Calculated properties

Ni2O3 [Pbcn] / r2SCAN+U / cell volume V: 177.0 Å³ / number of atoms in the cell: 20
BaPu2Cl8 [Cm] / r2SCAN+U / conventional cell volume: 580.1 Å³ / number of formula units Z: 2
ordered Cs0.5Na0.5MgAs [P4mm] / r2SCAN+D4 / cell volume V (6 atoms): 173.2 Å³ / volume per atom: 28.86 Å³
Cs2Pd2NpS4 [C2/m] / r2SCAN+rVV10 / cell volume: 462.6 Å³ / number of formula units Z: 2 / volume per atom: 25.70 Å³
TiIrO4 [Pc] / r²SCAN / unit cell volume (24 atoms): 254.6 Å³
Pb4CdS5 [I4/m] / GGA-PBEsol / unit cell volume: 490.9 Å³ / number of atoms in the cell: 20 / volume per atom: 24.55 Å³
Na2O [Pn-3m] / r²SCAN / unit cell volume: 124.1 Å³ / number of atoms in the cell: 6 / volume per atom: 20.69 Å³
barium hexafluoronickelate(IV) [R-3m] / r²SCAN / unit cell volume (hexagonal axes, 24 atoms): 323.2 Å³ / volume per atom: 13.47 Å³
SrZn2Sb2 [P-3m1] / GGA-PBE / unit-cell volume: 139.2 Å³ / number of atoms in the cell: 5
C28H28N2O8 [P-1] / r2SCAN+rVV10 / unit-cell volume (Z = 1): 613.8 Å³
C10H14O4Pt [P-1] / r2SCAN+rVV10 / volume of the conventional unit cell: 260.9 Å³ / number of formula units Z: 1
PdAuSn4 [P4/mmm] / r²SCAN / volume of the unit cell (6 atoms): 144.2 Å³